Al2Zn3Y [#191] by WC → N(E) within ~0.2 eV of E_F 0.508 states/eV per atom
TiO7N2 [#44] by r2SCAN+U+rVV10 → E_form -1.05 eV atom⁻¹
Al2Cu2Te3Se [#5] by hybrid DFT (HSE06) → computed band gap 2.04 eV
BiKP2S7 [#14] by r2SCAN+rVV10 → bulk elastic modulus 25 GPa
Ho(C2O4)F·4H2O [#15] by r2SCAN+rVV10 → E_form -1.59 eV atom⁻¹
Zn4V2O9 [P21] by DFT (r2SCAN) → wavenumber of the most intense infrared band 748 cm-1, intensity of the strongest IR band 1727 km/mol, total integrated IR intensity 11683 km/mol, max. polar LO freq. 987 cm-1
RhZn2F8 [#12] by DFT (r2SCAN) → bulk-to-shear modulus ratio 2.95, compressional wave velocity 4.80 km/s, shear wave velocity 2.32 km/s, mean sound speed 2.61 km/s, Debye temperature θ_D 339 K, minimum lattice contribution to the thermal conductivity 1.0 W/(m·K)
Al3AsSb2 (10-10) surface [#186], film thickness 7.3 Å by HSEsol → surface ionization energy 5.31 eV